First-principles data

Task: estimate the r²SCAN+rVV10 result for a barium metaniobate (021) (C2221)/Si3Ge (110) (P-4m2) [diamond structure (100)] junction.
Answer: shortest interatomic distance across the interface 1.66 Å and potential step due to the interface dipole -1.62 eV